LDA gives cubic AlCuIrNb (F-43m, no. 216) a conventional cell volume of 226.0 Å³ and a number of atoms in the cell of 16. GAM gives monoclinic In$_3$Na$_2$Br$_5$ (C2/m, no. 12) a conventional cell volume (Z = 2) of 721.6 Å³ and a volume per atom of 36.08 Å³.